[DFT (r2SCAN)] Nb5Si3/InAs(100) stack: interfacial energy γ = 0.54 J m⁻²
[DFT (r2SCAN)] Re/InGaP2(110) stack: interfacial energy γ = 1.39 J m⁻²
[DFT (r2SCAN)] Hf2Ga/AlN(0001) stack: interfacial energy γ = 1.51 J m⁻²
[DFT (r2SCAN)] Ni3Sn4/6H-SiC(0001) stack: interfacial energy γ = 1.59 J m⁻²